| formula | symmetry | functional | result |
|---|---|---|---|
| Ba3Sr3Ge2S2 | P-4m2 | DFT-PBE | volume of the conventional unit cell 388.2 Å³; number of formula units Z 1 |
| MgPtIn4 | #140 | MACE-MPA-0 (machine-learned potential) | volume of the conventional unit cell (24 atoms) 540.6 Å³ |